Computed values

| Compound | Space group | Functional | Remark | Formation energy per atom [eV per atom] | expt. |
|---|---|---|---|---|---|
| TiV5C4N2 | C2 | PBEsol | doubtful: it relaxed to a cell whose proportions differ from the given one's by over 8% | -0.84 | - |
| Y$_{2}$PtSi$_{2}$ | C2/m | r²SCAN | - | -1.12 | - |
| TaNb$_{5}$Mo$_{6}$ | Immm | r²SCAN-L | doubtful: it includes the strain energy of another functional's geometry | -0.14 | - |
| C24H30Dy2O18P6 | P-1 | r²SCAN+rVV10 | - | -0.94 | - |
| Zr$_{3}$Co$_{4}$Ge$_{4}$ | Immm | r²SCAN | - | -0.60 | - |
| RbTlAu2I4 | I222 | PET-MAD-S 1.6 (machine-learned potential) | - | -0.79 | - |
| UPd2Ge2 | #139 | HSE06 | not the ground state; doubtful | -0.82 | - |
| PO$_{2}$ | Pnma | r²SCAN+rVV10 | - | -2.01 | - |
| chalcopyrite copper gallium diselenide | - | optB88-vdW | - | -0.47 | formation enthalpy -316.6 kJ/mol |
| Li$_{2}$RaSiSe$_{4}$ | I-42m | HSE06 | - | -1.35 | - |
| Sr$_{3}$ThTl$_{2}$Pb$_{6}$ | P-3m1 | r²SCAN+rVV10 | - | -0.42 | - |
| VIr5 | P4/mmm | r²SCAN+rVV10 | doubtful: it includes the strain energy of another functional's geometry | -0.20 | - |
| RbScSnCl6 | P312 | r²SCAN+rVV10 | - | -2.03 | - |
| Ti$_{2}$Fe$_{3}$As$_{2}$ | R3m | PBEsol | - | -0.63 | - |
| Sr$_{4}$CoN$_{3}$ | P-6m2 | r²SCAN | - | -0.46 | - |
| Sr3AuN | Pm-3m | r²SCAN+rVV10 | - | -0.65 | - |
| vaterite-type thulium borate | C2/c | r²SCAN | - | -3.43 | - |
| MgNi$_{2}$Ir | Cmmm | r²SCAN | - | -0.11 | - |
| rocksalt zirconium nitride | - | r²SCAN | - | -1.94 | formation enthalpy -1.894 eV/atom (B1) |
| ScYTl2Te3S | Pm | PET-MAD-S 1.6 (machine-learned potential) | - | -1.32 | - |
| LaNiIn3 | I4mm | r²SCAN | - | -0.51 | - |
| Cd$_{3}$Zn$_{2}$STe$_{4}$ | R3m | MS1 | doubtful: it includes the strain energy of another functional's geometry | -0.42 | - |
| Au$_{3}$InSn$_{2}$ | P6/mmm | LDA | doubtful: it includes the strain energy of another functional's geometry | -0.04 | - |
| Ba$_{2}$AuIn$_{2}$ | Amm2 | r²SCAN | - | -0.60 | - |
| InGa$_{6}$Sb$_{3}$As$_{4}$ | R3m | SCAN+rVV10 | doubtful: it includes the strain energy of another functional's geometry | -0.20 | - |
| FeSi-type rhenium monosilicide | - | r²SCAN0 | - | -0.41 | formation enthalpy -52.7 kJ/mol (cubic, 298 K, uncertainty 20.9 kJ/mol) |
| CsNiPu2S4 | Cmcm | r²SCAN | - | -1.72 | - |
| MgTi$_{2}$O$_{2}$(PO$_{4}$)$_{2}$ | Fdd2 | r²SCAN | - | -2.84 | - |
| NpMn$_{2}$ | Fd-3m | MACE-MPA-0 (machine-learned potential) | - | 0.04 | - |
| Sr$_{5}$Ca$_{4}$MgTe$_{10}$ | R3m | r²SCAN | - | -1.85 | - |
| ZrPdGa$_{2}$ | Pnma | r²SCAN | - | -0.73 | - |
| CoPtP | Pmn2$_{1}$ | r²SCAN | - | -0.45 | - |